When orthorhombic PbHo₂S₄ (Pnma) is calculated with r2SCAN meta-GGA, the shortest Ho–S distance is 2.67 Å and the shortest Pb–S distance is 2.96 Å. When Ba6TeSe3Cl2 (C2/m) is calculated with r²SCAN+rVV10, the shortest Ba–Se distance is 3.21 Å, the shortest Ba–Cl distance is 3.33 Å and the shortest Ba–Te distance is 3.38 Å. We ran r²SCAN+rVV10 on monoclinic Fr₂(OH)Br (P2₁/m) and found that its shortest O–H distance is 0.97 Å, its shortest Fr–O distance is 2.89 Å and its shortest H–Br distance is 3.28 Å. We ran r2SCAN meta-GGA on Fe2CuGe2 (Pmma) and found that its shortest Fe–Ge distance is 2.40 Å, its closest Cu–Cu contact distance is 2.46 Å and its closest Fe–Fe contact distance is 2.46 Å. We ran r2SCAN meta-GGA on tetragonal Ti₄CoGa (P4/mcc) and found that its shortest Ti–Co distance is 2.51 Å and its closest Ga–Ga contact distance is 2.55 Å. When KAgSn2I6 (R3) is calculated with r²SCAN+rVV10, the shortest Sn–I distance is 3.03 Å, the shortest Ag–I distance is 3.05 Å and the shortest K–I distance is 3.39 Å. When tetragonal HgSnBi₂ (P4/mmm) is calculated with r²SCAN+rVV10, the shortest Hg–Bi distance is 3.35 Å and the shortest Sn–Bi distance is 3.35 Å. We ran r²SCAN+rVV10 on monoclinic C₈H₉N₃ (P2₁/c) and found that its shortest H–N distance is 1.01 Å, its shortest C–H distance is 1.08 Å and its shortest C–N distance is 1.32 Å.